Ni₄GePt (P6̄m2); SevenNet-l3i5 (machine-learned potential); unit cell volume 73.97 Å³; number of formula units Z 1